Simulation summary

Calculations on the Ta_Ti defect in HfTi4C5 (#87) (site fraction 1/12) with r2SCAN-L yield a mean density of states in a window of roughly ±0.4 eV centred on EF of 0.171 states/eV per atom.